Calculated properties

Compound	Space group	Functional	Result
Sr<sub>2</sub>Rh	Fm-3m	r2SCAN	optical absorption per unit volume of a small spherical particle in water between 400 and 700 nm 27 μm²/μm³; optical absorption per unit volume of a small spherical particle in water between 700 and 1350 nm 3.5 μm²/μm³
CaPtIn<sub>4</sub>	Cmcm	r2SCAN	interband imaginary permittivity ε″ at 0.5 eV 76; interband imaginary permittivity ε″ at 0.75 eV 48; interband imaginary permittivity ε″ at 1 eV 32; interband imaginary permittivity ε″ at 1.25 eV 29; interband imaginary permittivity ε″ at 1.5 eV 31; interband imaginary permittivity ε″ at 2 eV 24